First-principles data

At the HSE06 hybrid DFT level, MnCoAl (P4/nmm, no. 129) (remark: doubtful: the cell isn't fully relaxed) shows a unit cell volume (Z = 2) of 76.24 Å³.
At the r2SCAN meta-GGA level, HgSb2O6 (P-31m, no. 162) shows a volume of the unit cell (Z = 1) of 119.6 Å³.
According to r2SCAN meta-GGA, RbAuBr4 (P21/c, no. 14) has a cell volume (Z = 2) of 416.2 Å³.
At the SevenNet-0 (machine-learned potential) level, Ga3SbAs2 (P3m1, no. 156) shows a cell volume (6 atoms) of 154.1 Å³.
At the r2SCAN+U level, BaPuO3 (Pm-3m) shows a unit-cell volume of 86.15 Å³, a number of atoms in the cell of 5 and a volume per atom of 17.23 Å³.
At the r2SCAN meta-GGA level, Ni2V8O15 (C2/c) shows a volume of the conventional unit cell of 979.0 Å³ and a number of atoms in the cell of 100.
At the DFT (PBE) level, Gd3C2Cl3 (P21/m, no. 11) shows a conventional cell volume of 361.8 Å³ and a number of formula units Z of 2.
At the r2SCAN+rVV10 level, C8H6O4 (P-1, no. 2) shows a cell volume V (36 atoms) of 326.9 Å³.
According to GFN1-xTB (tight binding), Ga5AlN6 (P3m1, no. 156) has a volume of the unit cell (12 atoms) of 154.3 Å³ and a volume per atom of 12.86 Å³.
According to r2SCAN+rVV10, Rb2FeBr5 (P4/mmm, no. 123) has a unit cell volume (Z = 1) of 274.5 Å³.
At the DFT (PBEsol) level, Ti3Mo (Fm-3m, no. 225) (remark: doubtful) shows a unit cell volume of 253.6 Å³ and a number of formula units Z of 4.
According to r2SCAN meta-GGA, LiF (R3m, no. 160) has a unit cell volume (hexagonal axes) of 334.7 Å³ and a number of formula units Z of 21.
At the r2SCAN meta-GGA level, Au shows a unit cell volume of 70.20 Å³ and a number of atoms in the cell of 4.
At the vdW-DF3-opt2 level, B2 CsAu shows a unit cell volume of 74.86 Å³ and a number of formula units Z of 1.
According to B3LYP, EuIrGe3 (I4mm, no. 107) has a cell volume V (10 atoms) of 209.4 Å³ and a volume per atom of 20.94 Å³.
At the DFT (PBEsol) level, CaAl2Si2 (P-3m1, no. 164) shows a volume of the conventional unit cell (5 atoms) of 103.0 Å³ and a volume per atom of 20.60 Å³.
At the optB86b-vdW level, LaZrSi (P4/nmm, no. 129) shows a cell volume V of 146.5 Å³ and a number of formula units Z of 2.
At the r2SCAN meta-GGA level, B2 ScCu shows a cell volume (Z = 1) of 33.98 Å³.
According to r2SCAN+rVV10, WCo (Pmma, no. 51) has a volume of the unit cell of 50.84 Å³ and a number of atoms in the cell of 4.
According to r2SCAN meta-GGA, Zr3Sn (Cmcm) has a unit cell volume of 370.9 Å³, a number of formula units Z of 4 and a volume per atom of 23.18 Å³.
According to r2SCAN meta-GGA, TaNi3CuZn2Al (P4/nmm, no. 129) has a volume of the unit cell (16 atoms) of 201.3 Å³ and a volume per atom of 12.58 Å³.
At the r2SCAN meta-GGA level, YTlSe2 (R-3m, no. 166) shows a cell volume (hexagonal axes, Z = 3) of 349.8 Å³.
According to r2SCAN meta-GGA, TiCoP (Pnma) has a cell volume of 143.9 Å³, a number of atoms in the cell of 12 and a volume per atom of 11.99 Å³.
At the r2SCAN meta-GGA level, MnPtF6 (C2/m, no. 12) shows a volume of the conventional unit cell of 814.4 Å³ and a number of formula units Z of 4.
According to DFT (PBEsol), TiTaRuCo3 (R3m) has a volume of the conventional unit cell (hexagonal axes, 18 atoms) of 228.7 Å³.
At the SCAN level, IrSn2 (Fm-3m, no. 225) shows a cell volume V of 249.7 Å³ and a number of atoms in the cell of 12.
At the DFT (PBEsol) level, Sc4AsTe2Se (I4/mmm, no. 139) shows a unit-cell volume of 358.1 Å³ and a number of atoms in the cell of 16.
At the r2SCAN+rVV10 level, Ag2PbInBr8 (P2/m, no. 10) shows a unit cell volume of 362.3 Å³ and a number of formula units Z of 1.
According to r2SCAN+rVV10, Rb2LiAlAs2 (Ibam, no. 72) has a unit cell volume (24 atoms) of 631.7 Å³ and a volume per atom of 26.32 Å³.
According to DFT (PBEsol), BaPb3S4 (P4/mmm, no. 123) has a cell volume V (8 atoms) of 218.2 Å³.
At the r2SCAN meta-GGA level, Lu3InC (Pm-3m, no. 221) shows a unit cell volume of 107.5 Å³ and a number of atoms in the cell of 5.
According to WC, In6P5As (C222, no. 21) has a unit cell volume of 632.7 Å³, a number of formula units Z of 2 and a volume per atom of 26.36 Å³.